DFT results

## BiRhTe (P213), (210) surface
r2SCAN+rVV10 results
surface formation energy: 1.22 J/m^2

## PdGe23N32 (21-31) surface (#166)
r2SCAN meta-GGA results
remark: may be polar
surface formation energy: 2.20 J/m^2